## half-Heusler RhZrSb, Te on the Sb site (Te_Sb), Δμ at the growth limit of lowest defect ΔHf
r2SCAN with HSE06 band edges results
remark: further charges may be stable
E_form at the VBM (q = +1): -0.94 eV
E_form at the VBM (q = 0): 0.55 eV

## orthorhombic SnSrO3 (Cmcm, #63), Nd on the Sr site (Nd_Sr), Δμ at the growth limit of lowest defect ΔHf
r2SCAN with HSE06 band edges results
E_form at the VBM (q = +1): -2.74 eV
E_form at the VBM (q = 0): 1.36 eV

## hexagonal ScYO3 (P63cm, #185), Y antisite on the Sc site (Y_Sc), Δμ at the growth limit of lowest defect ΔHf
r2SCAN with HSE06 band edges results
remark: further charges may be stable
E_form at the VBM (q = 0): 0.42 eV

## orthorhombic AlMgYSe4 (Imma, #74), Zr on the Y site (Zr_Y), Δμ at the growth limit of lowest defect ΔHf
r2SCAN+rVV10 with HSE06 band edges results
E_form at the VBM (q = +1): -1.34 eV
E_form at the VBM (q = 0): 0.03 eV
E_form at the VBM (q = -1): 2.12 eV

## orthorhombic CdMg2S3 (Fdd2, #43), Cd antisite on the Mg site (Cd_Mg), Wyckoff position 8a at (0, 0, 0.5), chemical potentials most favourable to the defect
r2SCAN with HSE06 band edges results
E_form at the VBM (q = +2): 0.14 eV
E_form at the VBM (q = +1): -0.06 eV
E_form at the VBM (q = 0): -0.01 eV

## spinel In2ZnO4, Zn antisite on the In site (Zn_In), Δμ at the growth limit of lowest defect ΔHf
r2SCAN with HSE06 band edges results
E_form at the VBM (q = 0): 1.58 eV
E_form at the VBM (q = -1): 2.88 eV

## monoclinic Ga2InAs3 (Cc, #9), As interstitial (As_i), Δμ at the growth limit of lowest defect ΔHf
r2SCAN+rVV10 with HSE06 band edges results
E_form at the VBM (q = +1): 2.58 eV
E_form at the VBM (q = 0): 3.24 eV
E_form at the VBM (q = -1): 4.27 eV

## orthorhombic NiAgSbS3 (P212121, #19), Ni antisite on the Sb site (Ni_Sb), Δμ at the growth limit of lowest defect ΔHf
r2SCAN with HSE06 band edges results
E_form at the VBM (q = +1): 1.88 eV
E_form at the VBM (q = 0): 1.17 eV
E_form at the VBM (q = -1): 2.12 eV

## cubic TiBi12O20 (I23, #197), Bi interstitial (Bi_i), Δμ at the growth limit of lowest defect ΔHf
r2SCAN with HSE06 band edges results
remark: further charges may be stable
E_form at the VBM (q = +3): -3.23 eV
E_form at the VBM (q = +1): 1.77 eV

## BaYCuSe3 (Cmcm), Mg on Y's site, in the growth that favours it most
r2SCAN+rVV10 with HSE06 band edges results
E_form at the VBM (q = 0): 0.83 eV
E_form at the VBM (q = -1): 0.87 eV

## tetragonal MgGeN2 (I-42d, #122), C on the N site (C_N), equilibrated with the crystal's decomposition phases
r2SCAN with HSE06 band edges results
E_form at the VBM (q = +3): 1.47 eV
E_form at the VBM (q = +2): 2.33 eV
E_form at the VBM (q = +1): 2.26 eV
E_form at the VBM (q = 0): 2.92 eV
E_form at the VBM (q = -1): 4.98 eV

## monoclinic GaCuTeSe (Cc, #9), missing Cu atom (v_Cu), Δμ at the growth limit of lowest defect ΔHf
r2SCAN+rVV10 with HSE06 band edges results
E_form at the VBM (q = 0): 0.42 eV
E_form at the VBM (q = -1): 0.45 eV

## Ca5(BO3)3F (Cm), Be on B's site, site 4b at 0.42 0.3 0.05, in the growth that favours it most
r2SCAN with HSE06 band edges results
E_form at the VBM (q = 0): 1.76 eV
E_form at the VBM (q = -1): 3.06 eV

## tetragonal Sr2BaF6 (I4/mmm, #139), H interstitial (H_i), Δμ at the growth limit of lowest defect ΔHf
r2SCAN with HSE06 band edges results
E_form at the VBM (q = +1): -2.97 eV
E_form at the VBM (q = 0): 2.98 eV
E_form at the VBM (q = -1): 7.82 eV

## AgCuCdSiSe4 (I-4), In on Cd's site, in the growth that favours it most
r2SCAN with HSE06 band edges results
E_form at the VBM (q = +1): -0.27 eV
E_form at the VBM (q = 0): 1.00 eV
E_form at the VBM (q = -1): 2.42 eV

## monoclinic GaCuOS (P21/c, #14), O antisite on the S site (O_S), Δμ at the growth limit of lowest defect ΔHf
r2SCAN with HSE06 band edges results
E_form at the VBM (q = 0): 1.26 eV